We ran the free ion's multiplets on hexagonal Sm₃Y₃MoTe₂ [P6̄2m] and found that its effective paramagnetic moment μ_eff of the isolated f-electron ion at room temperature is 1.6 Bohr magnetons.